{"compound": "Li4(BH4)(NH2)3", "space_group": "I213", "method": "r2SCAN meta-GGA", "highest longitudinal-optic (LO) polar mode frequency [1/cm]": 3496}
{"compound": "CsTeF5", "space_group": "Pnma", "method": "r²SCAN+rVV10", "atomic volume [Å³/atom]": 18.9}
{"compound": "RhCu8 (110)", "space_group": "I4/mmm, tetragonal", "method": "r2SCAN meta-GGA", "surface energy σ [J/m^2]": 1.76}
{"compound": "CuSO4 (cupric sulfate)", "space_group": "C2/c, monoclinic", "system": "at 300 K", "method": "r2SCAN meta-GGA", "median heat-carrier speed in the most thermally conductive direction [km s⁻¹]": 2.6, "median relaxation time τ of the heat carriers in the direction of maximum thermal conductivity [ps]": 11}
{"compound": "HfSiO4", "space_group": "I41/amd", "system": "Al on Si's site next to Ti on Hf's site", "method": "PBE0", "association energy (positive = bound) for Al_Si^+ + Ti_Hf^+ → (Al_Si–Ti_Hf)^2+ [eV]": 0.35, "association energy (positive = bound) for Al_Si^+ + Ti_Hf^0 → (Al_Si–Ti_Hf)^+ [eV]": 0.35, "association energy (positive = bound) for Al_Si^0 + Ti_Hf^0 → (Al_Si–Ti_Hf)^0 [eV]": 0.25, "association energy (positive = bound) for Al_Si^- + Ti_Hf^0 → (Al_Si–Ti_Hf)^- [eV]": 0.19, "association energy (positive = bound) for Al_Si^- + Ti_Hf^- → (Al_Si–Ti_Hf)^2- [eV]": -0.35, "association energy (positive = bound) for Al_Si^- + Ti_Hf^2- → (Al_Si–Ti_Hf)^3- [eV]": -0.76}
{"compound": "BaRh5As3", "space_group": "Cmcm, orthorhombic", "method": "r2SCAN meta-GGA", "real permittivity ε′ at 633 nm": 0.03, "optical dielectric constant (imaginary part, 633 nm)": 24}
{"compound": "Tl4OIF", "space_group": "P2_1/m, monoclinic", "method": "r²SCAN+rVV10", "I 5p PDOS per atom integrated over occupied states": 5.2, "centre of gravity of the occupied I 5p states with respect to the top of the valence band [eV]": -1.62, "F 2p PDOS per atom integrated over occupied states": 5.6, "centre of gravity of the occupied F 2p states with respect to the top of the valence band [eV]": -3.72}
{"compound": "La2HfVN5", "space_group": "Cmc21", "system": "(100) surface, ending in La2HfVN5 over La2HfVN5, from the bulk band edges", "method": "HSE06 hybrid DFT", "valence band maximum below the vacuum level [eV]": 3.88}
{"compound": "ScNiPdAu", "space_group": "I-4m2, tetragonal", "method": "r2SCAN meta-GGA", "plasma frequency ωp [eV]": 4.35, "RMS Fermi velocity [×10⁵ m/s]": 5.64, "interconnect figure of merit ρλ [×10⁻¹⁶ Ω m²]": 15.5, "smallest intraband plasma frequency [eV]": 3.62, "Drude plasma energy (maximum over directions) [eV]": 5.53, "ρ0λ along the best axis [×10⁻¹⁶ Ω m²]": 9.85}
{"compound": "CePd2Ga2", "space_group": "P4/nmm, tetragonal", "method": "r2SCAN meta-GGA", "calculated density [g cm⁻³]": 8.49}
{"compound": "Sr2SbH", "space_group": "P4/nmm, tetragonal", "system": "at 600 K", "method": "r²SCAN+rVV10", "lattice thermal conductivity κL in the a direction [W m-1 K-1]": 2.0, "κL,b [W m-1 K-1]": 2.0, "LTC along the c-axis [W m-1 K-1]": 1.4}
{"compound": "Si2Te2I", "space_group": "P-1, triclinic", "system": "two-dimensional (2D) nanosheet, 1 layer", "method": "PET-OMAD-S+D3(BJ) (machine-learned potential)", "formation energy from the elements [eV atom⁻¹]": -0.03}
{"compound": "Sc2CO", "space_group": "R-3m, rhombohedral", "method": "r2SCAN meta-GGA", "pressure shift rate of the highest-frequency vibrational mode [cm-1/GPa]": 3.6, "γi of the highest-frequency mode": 0.95, "minimum phonon Gruneisen parameter with a low-frequency cutoff of 50 cm-1": 0.81, "incompressibility [GPa]": 173}
{"compound": "Zr2RuRh", "space_group": "P4/mmm, tetragonal", "method": "r2SCAN meta-GGA", "atomic volume [Å³/atom]": 17.5}
{"compound": "Li2PbZnS4", "space_group": "I-4, tetragonal", "method": "r²SCAN+rVV10", "formation energy from the elements [eV atom⁻¹]": -0.90}
{"compound": "Ba2MgBi2", "space_group": "C2/c, monoclinic", "method": "HSE06 hybrid DFT", "calculated maximum bandgap in the neighbourhood of the Fermi energy [eV]": 1.099, "calculated electronic gap between occupied and empty levels [eV]": 1.099}